Simulation summary

Q: What does r²SCAN give for ScZrCuGa in No. 216?
A: The net moment is 0.24 μB/atom.

Task: estimate the LDA result for CrFe2Ni in No. 123 (at p = 2.5 GPa) (remark: doubtful).
Answer: net moment 0.44 μB/atom

Task: estimate the r²SCAN result for Ti3Au4Al2 in P-3m1.
Answer: net moment 0.22 μB/atom

Q: What does r²SCAN give for Fe6Pd12Cu in No. 148?
A: The net moment is 1.22 μB/atom.

Q: What does r²SCAN give for La5AgTe4 in I4/m?
A: The net moment is 0.00 μB/atom.

Task: estimate the r²SCAN result for ZrWCr in No. 74.
Answer: net moment 0.00 μB/atom

Q: What does r2SCAN+U give for Sr2NiO3Cl in No. 129?
A: The net moment is 0.14 μB/atom.

Q: What does r2SCAN+U give for CoMnP2O7 in No. 1?
A: The net moment is 0.00 μB/atom.

Q: What does r²SCAN give for CeTcPH in No. 129?
A: The net moment is 0.24 μB/atom.

Task: estimate the r2SCAN+U+rVV10 result for LiCr3Cl8 in No. 166.
Answer: net moment 0.92 μB/atom

Q: What does r²SCAN give for LaIrO4 in P21/c?
A: The net moment is 0.00 μB/atom.

Q: What does r²SCAN give for WRe3C2 in No. 187?
A: The net moment is 0.00 μB/atom.

Q: What does r²SCAN give for Fe8Co2Rh in No. 12?
A: The net moment is 2.43 μB/atom.

Q: What does r²SCAN give for NbOsSn in F-43m?
A: The net moment is 0.00 μB/atom.

Q: What does GGA-PBEsol give for Cr2Fe in Cmcm?
A: The net moment is 0.60 μB/atom.

Q: What does r2SCAN+U give for MoAsO4 in No. 33?
A: The net moment is 0.00 μB/atom.